Q: What does MACE-MPA-0 (machine-learned potential) give for LaRh2InPb (space group I4mm)?
A: The conventional cell volume (Z = 2) is 236.4 Å³ and the volume per atom is 23.64 Å³.

Task: estimate the r2SCAN+rVV10 result for C8H10O3 (space group P2_1).
Answer: conventional cell volume 357.0 Å³, number of formula units Z 2 and volume per atom 8.500 Å³